Within PET-OMAD-S (machine-learned potential), CsRb₂KH₄ [Cmmm, no. 65] is found to have a unit cell volume of 418.4 Å³ and a number of formula units Z of 2.
CaCu₂S₂ [P-3m1, no. 164] was studied in DFT-HSE06, where its unit cell volume equals 87.37 Å³ and its number of formula units Z equals 1.
Hg₃NF₃ [Pm-3m, no. 221] was studied in PET-MAD-S 1.6 (machine-learned potential), where its unit cell volume equals 111.9 Å³ and its number of formula units Z equals 1.
Within DFT-r2SCAN, ordered Ba₀.₂₅Ca₀.₇₅Al₂ [R3m, no. 160] is found to have a unit cell volume (hexagonal axes) of 805.3 Å³ and a number of atoms in the cell of 36.
Within r2SCAN+U, Al₂V₂O₇ [C2/c, no. 15] is found to have a unit cell volume (Z = 4) of 502.0 Å³.
Within SevenNet-0 (machine-learned potential), NiAl2B2 [P4/mbm] is found to have a unit cell volume of 100.2 Å³, a number of formula units Z of 2 and a volume per atom of 10.02 Å³.
Sn₂GeSe₄ [C2/m, no. 12] was studied in optPBE-vdW, where its unit cell volume equals 380.5 Å³ and its number of atoms in the cell equals 14.
BaCaGe [Pnma] was studied in DFT-r2SCAN, where its unit cell volume (12 atoms) equals 399.6 Å³.
CrCoRh [Cmcm, no. 63] was studied in DFT-r2SCAN, where its unit cell volume equals 152.9 Å³, its number of formula units Z equals 4 and its volume per atom equals 12.74 Å³.
Within RPBE, α-titanium is found to have a unit cell volume of 35.59 Å³ and a number of atoms in the cell of 2.
Ca₂ScNbO₆ [Pmm2, no. 25] was studied in DFT-PBEsol, where its unit cell volume (10 atoms) equals 130.8 Å³ and its volume per atom equals 13.08 Å³.
Within DFT-PBE, rock salt zirconium carbide is found to have a unit cell volume (Z = 4) of 104.4 Å³.
Within vdW-DF3-opt1, HfO₂ (hafnia) [Pbca, no. 61] is found to have a unit cell volume (Z = 8) of 312.0 Å³ and a volume per atom of 13.00 Å³.
Within DFT-PBEsol, BeZn₃S₄ [P-43m, no. 215] is found to have a unit cell volume of 143.0 Å³ and a number of formula units Z of 1.
Within DFT-r2SCAN, Hf₂Si (dihafnium silicide) [I4/mcm, no. 140] is found to have a unit cell volume (12 atoms) of 222.4 Å³ and a volume per atom of 18.53 Å³.
Within DFT-PBEsol, La₂₃HgAl₇₂ [P-6m2, no. 187] is found to have a unit cell volume of 2070 Å³ and a number of formula units Z of 1.